formula; space group; method; result
orthorhombic Fe₂TlS₂; Cmcm; r2SCAN; "6s-projected electron count per Tl site in the occupied bands 1.9; DOS-weighted average of E − E_VBM over occupied Tl 6s states -5.92 eV; 6p-projected electron count per Tl site in the occupied bands 1.0; 3d-projected electron count per Fe site in the occupied bands 6.6; DOS-weighted average of E − E_VBM over occupied Fe 3d states -3.09 eV; 3p-projected electron count per S site in the occupied bands 4.8"
trigonal PuAlAcO₆; P312; r²SCAN+U; "3p-projected electron count per Al site in the occupied bands 0.6; DOS-weighted average of E − E_VBM over occupied Al 3p states -4.09 eV; 6d-projected electron count per Ac site in the occupied bands 0.9; DOS-weighted average of E − E_VBM over occupied Ac 6d states -3.11 eV; 5f-projected electron count per Ac site in the occupied bands 0.4; DOS-weighted average of E − E_VBM over occupied Ac 5f states -2.41 eV"
tetragonal RuCoYSi₂; I-4m2; r2SCAN; "4d-projected electron count per Y site in the occupied bands 2.1; Y 4d-band center vs. EF (occupied states) -2.83 eV; 3d-projected electron count per Co site in the occupied bands 8.0; Co 3d-band center vs. EF (occupied states) -1.74 eV; 4d-projected electron count per Ru site in the occupied bands 7.6; Ru 4d-band center vs. EF (occupied states) -2.85 eV"
monoclinic Ga₅Pt₃Si; C2/c; r2SCAN; "3p-projected electron count per Si site in the occupied bands 2.6; Si 3p-band center vs. EF (occupied states) -4.08 eV"
cubic GaNiCoMg; F-43m; r2SCAN; "4p-projected electron count per Ga site in the occupied bands 3.0; Ga 4p-band center vs. EF (occupied states) -3.46 eV"
trigonal Bi₂CaO₆; P-31m; r2SCAN; "6s-projected electron count per Bi site in the occupied bands 1.0; DOS-weighted average of E − E_VBM over occupied Bi 6s states -8.35 eV; 6p-projected electron count per Bi site in the occupied bands 1.1; DOS-weighted average of E − E_VBM over occupied Bi 6p states -3.51 eV; 2p-projected electron count per O site in the occupied bands 5.0; DOS-weighted average of E − E_VBM over occupied O 2p states -1.60 eV"
trigonal YBa₂S₃; P-3m1; r²SCAN+rVV10; "5p-projected electron count per Ba site in the occupied bands 6.0; Ba 5p-band center vs. EF (occupied states) -14.19 eV; 4d-projected electron count per Y site in the occupied bands 2.0; 3p-projected electron count per S site in the occupied bands 5.2; S 3p-band center vs. EF (occupied states) -4.21 eV"
BaSrMgTaO6; F-43m; r2SCAN; "5p-projected electron count per Ba site in the occupied bands 5.9; Ba 5p-band center vs. EF (occupied states) -10.03 eV; 5d-projected electron count per Ta site in the occupied bands 2.4; Ta 5d-band center vs. EF (occupied states) -3.26 eV; 2p-projected electron count per O site in the occupied bands 5.1; O 2p-band center vs. EF (occupied states) -1.80 eV"
Bi2Te2O5(TeO3)2; P21/c; r2SCAN; "6s-projected electron count per Bi site in the occupied bands 1.8; DOS-weighted average of E − E_VBM over occupied Bi 6s states -8.14 eV; 6p-projected electron count per Bi site in the occupied bands 1.3; DOS-weighted average of E − E_VBM over occupied Bi 6p states -3.90 eV; 5s-projected electron count per Te site in the occupied bands 1.4; DOS-weighted average of E − E_VBM over occupied Te 5s states -8.10 eV"
monoclinic Rh₂Ni₃Ti₄; C2/m; r2SCAN; "3d-projected electron count per Ti site in the occupied bands 2.9; Ti 3d-band center vs. EF (occupied states) -2.35 eV; 3d-projected electron count per Ni site in the occupied bands 8.8; Ni 3d-band center vs. EF (occupied states) -2.16 eV; 4d-projected electron count per Rh site in the occupied bands 8.3; Rh 4d-band center vs. EF (occupied states) -3.47 eV"
monoclinic YNaP₄O₁₂; P2₁/c; r2SCAN; "4d-projected electron count per Y site in the occupied bands 1.1; DOS-weighted average of E − E_VBM over occupied Y 4d states -3.46 eV; 3p-projected electron count per P site in the occupied bands 1.1; DOS-weighted average of E − E_VBM over occupied P 3p states -5.56 eV; 2p-projected electron count per O site in the occupied bands 5.0; DOS-weighted average of E − E_VBM over occupied O 2p states -2.70 eV"
monoclinic Mo₄InK₅O₁₆; C2/c; r2SCAN; "3p-projected electron count per K site in the occupied bands 6.0; DOS-weighted average of E − E_VBM over occupied K 3p states -10.91 eV; 5s-projected electron count per In site in the occupied bands 0.5; DOS-weighted average of E − E_VBM over occupied In 5s states -5.10 eV; 5p-projected electron count per In site in the occupied bands 0.7; DOS-weighted average of E − E_VBM over occupied In 5p states -3.54 eV"
Bi2Ge3O9; P63/m; r2SCAN; "6s-projected electron count per Bi site in the occupied bands 1.7; DOS-weighted average of E − E_VBM over occupied Bi 6s states -7.82 eV; 6p-projected electron count per Bi site in the occupied bands 1.3; DOS-weighted average of E − E_VBM over occupied Bi 6p states -3.47 eV; 4s-projected electron count per Ge site in the occupied bands 0.5; DOS-weighted average of E − E_VBM over occupied Ge 4s states -7.56 eV"
orthorhombic PtHo₂; Pnma; r2SCAN; "5d-projected electron count per Ho site in the occupied bands 2.1; Ho 5d-band center vs. EF (occupied states) -2.10 eV; 5d-projected electron count per Pt site in the occupied bands 8.9; Pt 5d-band center vs. EF (occupied states) -3.71 eV"
Rb2InSb2; C2/m; r²SCAN+rVV10; "4p-projected electron count per Rb site in the occupied bands 6.0; Rb 4p-band center vs. EF (occupied states) -12.39 eV; 5s-projected electron count per In site in the occupied bands 1.2; In 5s-band center vs. EF (occupied states) -5.93 eV; 5p-projected electron count per In site in the occupied bands 1.9; 5s-projected electron count per Sb site in the occupied bands 1.7"
orthorhombic AlZn₃Zr₂; Fmmm; r2SCAN; "4d-projected electron count per Zr site in the occupied bands 3.5; Zr 4d-band center vs. EF (occupied states) -1.74 eV; 3d-projected electron count per Zn site in the occupied bands 9.9; Zn 3d-band center vs. EF (occupied states) -7.27 eV; 3p-projected electron count per Al site in the occupied bands 3.0; Al 3p-band center vs. EF (occupied states) -2.56 eV"
monoclinic ZnKAsTe₃; P2₁/m; r²SCAN+rVV10; "3p-projected electron count per K site in the occupied bands 6.0; DOS-weighted average of E − E_VBM over occupied K 3p states -14.06 eV; 3d-projected electron count per Zn site in the occupied bands 10; DOS-weighted average of E − E_VBM over occupied Zn 3d states -6.76 eV; 4s-projected electron count per As site in the occupied bands 1.9; DOS-weighted average of E − E_VBM over occupied As 4s states -10.11 eV"
K6WP4; P63mc; r²SCAN+rVV10; "3p-projected electron count per K site in the occupied bands 6.0; DOS-weighted average of E − E_VBM over occupied K 3p states -14.32 eV; 5d-projected electron count per W site in the occupied bands 4.8; 3p-projected electron count per P site in the occupied bands 4.3; DOS-weighted average of E − E_VBM over occupied P 3p states -1.36 eV"
AgBiPtTe3; Pnma; r²SCAN+rVV10; "5d-projected electron count per Pt site in the occupied bands 9.0; Pt 5d-band center vs. EF (occupied states) -3.91 eV; 5s-projected electron count per Te site in the occupied bands 1.9; Te 5s-band center vs. EF (occupied states) -11.74 eV; 5p-projected electron count per Te site in the occupied bands 4.3; Te 5p-band center vs. EF (occupied states) -3.37 eV"
monoclinic Cu₂La₃Si₄; C2/m; r2SCAN; "5d-projected electron count per La site in the occupied bands 2.3; La 5d-band center vs. EF (occupied states) -2.39 eV; 4f-projected electron count per La site in the occupied bands 0.2; La 4f-band center vs. EF (occupied states) -1.67 eV; 3d-projected electron count per Cu site in the occupied bands 9.6; Cu 3d-band center vs. EF (occupied states) -3.61 eV"
monoclinic Ga₃CuTi₃; C2/m; r2SCAN; "3d-projected electron count per Ti site in the occupied bands 2.9; Ti 3d-band center vs. EF (occupied states) -1.42 eV; 3d-projected electron count per Cu site in the occupied bands 9.7; Cu 3d-band center vs. EF (occupied states) -3.66 eV; 4s-projected electron count per Ga site in the occupied bands 1.1; Ga 4s-band center vs. EF (occupied states) -6.92 eV"
tetragonal InRa₂O₃Cl; P4/nmm; r2SCAN; "3p-projected electron count per Cl site in the occupied bands 5.8; DOS-weighted average of E − E_VBM over occupied Cl 3p states -2.66 eV"
rhombohedral Pu₃AgRb₂O₁₂; R-3m; r²SCAN+U; "4p-projected electron count per Rb site in the occupied bands 6.0; DOS-weighted average of E − E_VBM over occupied Rb 4p states -9.48 eV; 4d-projected electron count per Ag site in the occupied bands 9.8; DOS-weighted average of E − E_VBM over occupied Ag 4d states -1.17 eV; 6d-projected electron count per Pu site in the occupied bands 1.6; DOS-weighted average of E − E_VBM over occupied Pu 6d states -3.69 eV"
monoclinic CuAg₂Te₂S₆; C2/m; r2SCAN; "5p-projected electron count per Te site in the occupied bands 3.0; 3p-projected electron count per S site in the occupied bands 4.7; S 3p-band center vs. EF (occupied states) -3.36 eV"
rhombohedral ZnRhNiBa; R3m; r2SCAN; "3d-projected electron count per Zn site in the occupied bands 10; Zn 3d-band center vs. EF (occupied states) -7.24 eV"
cubic AlAu₆Ca₁₂; Im-3; r2SCAN; "5d-projected electron count per Au site in the occupied bands 9.8; Au 5d-band center vs. EF (occupied states) -4.82 eV; 3p-projected electron count per Al site in the occupied bands 3.7; Al 3p-band center vs. EF (occupied states) -0.99 eV"
monoclinic Ta₃SCl₇; Cm; r²SCAN+rVV10; "5d-projected electron count per Ta site in the occupied bands 3.7; DOS-weighted average of E − E_VBM over occupied Ta 5d states -2.99 eV; 3p-projected electron count per S site in the occupied bands 4.3; DOS-weighted average of E − E_VBM over occupied S 3p states -3.35 eV; 3p-projected electron count per Cl site in the occupied bands 5.3; DOS-weighted average of E − E_VBM over occupied Cl 3p states -4.62 eV"
monoclinic La₆CBi₃; P2₁/c; r²SCAN+rVV10; "5d-projected electron count per La site in the occupied bands 2.0; 4f-projected electron count per La site in the occupied bands 0.2; La 4f-band center vs. EF (occupied states) -1.51 eV; 2p-projected electron count per C site in the occupied bands 3.1; C 2p-band center vs. EF (occupied states) -1.93 eV; 6s-projected electron count per Bi site in the occupied bands 1.6"
Mo5C2; C2/c; r2SCAN; "4d-projected electron count per Mo site in the occupied bands 5.1; Mo 4d-band center vs. EF (occupied states) -3.03 eV; 2p-projected electron count per C site in the occupied bands 3.2; C 2p-band center vs. EF (occupied states) -5.32 eV"
hexagonal In₃PtLa₂; P6₃/mmc; r2SCAN; "5d-projected electron count per La site in the occupied bands 2.2; La 5d-band center vs. EF (occupied states) -1.95 eV; 4f-projected electron count per La site in the occupied bands 0.2; La 4f-band center vs. EF (occupied states) -1.28 eV; 5d-projected electron count per Pt site in the occupied bands 9.0; Pt 5d-band center vs. EF (occupied states) -3.08 eV"
orthorhombic Cu₅Ni₆As; Immm; r2SCAN; "4p-projected electron count per As site in the occupied bands 3.8; As 4p-band center vs. EF (occupied states) -5.72 eV"
monoclinic HgNaBF₄; C2/m; r2SCAN; "5d-projected electron count per Hg site in the occupied bands 10; DOS-weighted average of E − E_VBM over occupied Hg 5d states -5.39 eV; 2p-projected electron count per B site in the occupied bands 0.8; DOS-weighted average of E − E_VBM over occupied B 2p states -8.71 eV; 2p-projected electron count per F site in the occupied bands 5.6; DOS-weighted average of E − E_VBM over occupied F 2p states -6.45 eV"